DFT results

Crystal & Symmetry & System & Theory & Remark & Result \\
\hline
NiSnO$_{3}$ (nickel(II) stannate) & R-3 & uniaxial strain ∥ [11-20]: -2.25% & PBEsol+DMFT & - & long-time d-shell moment in the paramagnet (maximum over sites) 1.888 Bohr magnetons; max. d-shell μ$_{inst}$ 1.919 Bohr magnetons \\
Fe5Ir & C2/m & - & PBEsol+SOC & - & calculated electronic band gap 0.00 eV \\
HfAuZn$_{2}$ & Cmcm & - & DFT (r2SCAN) & - & incompressibility 137 GPa \\
K$_{2}$MgZn$_{2}$Se$_{4}$ & C2/m & T/K = 300 & r²SCAN+rVV10 & - & median mean free path of heat carriers 4.6 nm; κ-weighted median phonon speed 1.9 km s⁻¹; median relaxation time of heat-carrying phonons 2.6 ps \\
Sr$_{2}$AgO$_{2}$F & R-3m & conduction-band electrons & HSE06 + spin-orbit coupling & - & thermoelectric power (TEP) at 900 K with doping of 1e+18 per cubic centimetre -617 uV/K; thermoelectric power (TEP) at 900 K with doping of 1e+19 per cubic centimetre -420 uV/K; thermoelectric power (TEP) at 900 K with doping of 1e+20 per cubic centimetre -231 uV/K; thermoelectric power (TEP) at 900 K with doping of 1e+21 per cubic centimetre -102 uV/K \\
I4/mcm Mo5Si3(110) on Pbcn MgNb2O6(010) & - & - & r²SCAN+rVV10 & this method failed a lab check: work of separation & ideal work of separation 1.77 J m⁻² \\
breathing pyrochlore CuInCr$_{4}$S$_{8}$ & - & - & DFT (r2SCAN) & - & G-modulus 40.9 GPa; Young's modulus (Y) 107 GPa; Poisson ratio (ν) 0.31; crystallographic density D$_{x}$ 4.18 g/cc; bulk modulus (K) 91.7 GPa; Ranganathan–Ostoja-Starzewski anisotropy index 0.19 \\
Ca$_{2}$YScSe$_{4}$ & P2/m & - & DFT (r2SCAN) & - & bare Drude plasma energy 3.99 eV; smallest principal value of unscreened ħω_p 3.21 eV; lowest plasmon energy 1.94 eV; spectral width of the transmission window above the plasmon 0.00 eV; total solar absorptance of an opaque surface 60 %; fraction of daylight transmitted by a 10-nm-thick film 86 % \\